Simulation summary

crystal & space group & case & method & surface IP [eV] \\
\hline
Cu1 In1 S1 Se1(010) slab & Cc & 4.1 Å slab & optB88-vdW & 5.5 \\